First-principles data

AgH (P63mc, No. 186) was studied in PBEsol, where its volume equals 10.9 Å³/atom.
Within r2SCAN+rVV10 with HSE06 band edges, HfO2(−111) (baddeleyite structure) covered by Cr(110) is found to have an electron barrier of 1.52 eV.
RbAgPuBr6 (P-31c, No. 163) was studied in r2SCAN+U, where its field gradient Vzz (Br) equals -12.2 ×10²¹ V/m², its field gradient's asymmetry (Br) equals 0.77, its quadrupole coupling size (Br) equals 91.0 MHz and its highest NQR line (Br) equals 49.8 MHz.
CaAl2S4 (Fddd, No. 70) was studied in r2SCAN shifted to the HSE06 gap, where its refractive index at long wavelengths equals 2.14, its electronic permittivity equals 4.56, its refractive index at 589 nm equals 2.20, its birefringence at long wavelengths equals 0.066, its birefringence at 589 nm equals 0.074 and its Abbe number equals 26.
Pd5ZnP (P4/mmm, No. 123) was studied in r2SCAN (remark: without LO-TO splitting), where its top optical phonon equals 320 cm-1.
a (20-1)-oriented GeSi2As3 surface (C2/m, No. 12) (terminated by As over 2 As) was studied in r2SCAN+rVV10, where its cleavage energy equals 18.7 meV/Å² and its tensile surface stress averaged over directions equals 0.3 N/m.
Within r2SCAN+U, AgMnHF6 (P1, No. 1) is found to have a nearest neighbours (H–F) of 1.00 Å, a nearest neighbours (Mn–F) of 1.79 Å and a nearest neighbours (Ag–F) of 2.13 Å.
Within PET-MAD-S 1.6 (machine-learned potential), ZrAuZn4 (P6/mmm, No. 191) (+1.6% biaxial strain in the (11-20) plane, other dimensions held) is found to have a lowest optical phonon at the zone centre (negative if imaginary) of 66.09 cm⁻¹.
VSnSb (Fmmm, No. 69) was studied in r2SCAN, where its field gradient Vzz (V) equals -2.31 ×10²¹ V/m², its field gradient's asymmetry (V) equals 0.54, its quadrupole coupling size (V) equals 2.90 MHz, its highest NQR line (V) equals 0.603 MHz, its field gradient Vzz (Sn) equals -13.0 ×10²¹ V/m² and its field gradient's asymmetry (Sn) equals 0.65.
CrRuPt2 (P4/mmm, No. 123) was studied in r2SCAN, where its states at Fermi level with spin-orbit coupling equals 1.01 per eV per atom and its cohesive energy with spin-orbit coupling equals 5.15 eV/atom.
Within r2SCAN+rVV10, Ag4MnO3S (P1) (remark: the magnetic order is undecided) is found to have a largest atomic moment of 4.23 μB, a magnetisation of 0.00 T, a size of the spin polarisation at Fermi level of 0.00 % and a lead of parallel spins over the best other order of -31 meV per magnetic atom.
A sulfur substitutional on nitrogen (S_N) in Hf3O3N2 (Cm, No. 8) (site 2a at 0.82 0 0.06) was studied in r2SCAN with HSE06 band edges, where its transition level above valence band (+1/0) equals 3.80 eV, its transition level below conduction band (+1/0) equals 0.75 eV, its transition level above valence band (0/-1) equals 3.96 eV and its transition level above valence band (-1/-2) equals 4.19 eV.